Simulation summary

Q: What does GFN1-xTB (tight binding) give for Al8P5As3 [Pm]?
A: The unit-cell volume (16 atoms) is 342.7 Å³ and the volume per atom is 21.42 Å³.

Task: estimate the SevenNet-l3i5+D3(BJ) (machine-learned potential) result for NaLiTa₂S₆ [No. 155].
Answer: cell volume V (hexagonal axes) 592.3 Å³ and number of formula units Z 3

Q: What does r2SCAN give for Cd₄BeO₅ [No. 29]?
A: The unit cell volume (Z = 8) is 948.8 Å³.

Q: What does r2SCAN give for TiVCN [No. 160]?
A: The unit cell volume (hexagonal axes) is 111.5 Å³ and the number of formula units Z is 3.

Task: estimate the PBEsol result for Eu₁₀MgCd [No. 139].
Answer: unit-cell volume 838.3 Å³, number of formula units Z 2 and volume per atom 34.93 Å³

Task: estimate the MACE-MPA-0 (machine-learned potential) result for Ga₃AlSb₃As [No. 38].
Answer: volume of the unit cell 454.1 Å³ and number of formula units Z 2

Q: What does PBE+D3(BJ) give for In6Te3Se2S [Cm]?
A: The cell volume V (Z = 2) is 678.6 Å³ and the volume per atom is 28.28 Å³.

Q: What does r2SCAN give for Ru [Im-3m]?
A: The unit cell volume (2 atoms) is 27.95 Å³.